{"formula": "Pd2Cu", "sg": "I4/mmm", "xc": "r2SCAN", "unit cell volume (6 atoms) [Å³]": 82.87}
{"formula": "Ga2Ge2O7", "sg": "Fd-3m", "xc": "PBE", "volume of the unit cell [Å³]": 880.2, "number of atoms in the cell": 88}